At the r2SCAN+rVV10 level, H2Mg5O6 (space group P-3m1, trigonal) shows an E_exf of 32.2 meV/Å², an exfoliation energy per atom of 19 meV atom⁻¹, an E_exf (lower-energy stacking) of 40.1 meV/Å², an ionization potential (IP) of the isolated layer of 3.82 eV and an electron affinity of an isolated layer of 0.57 eV.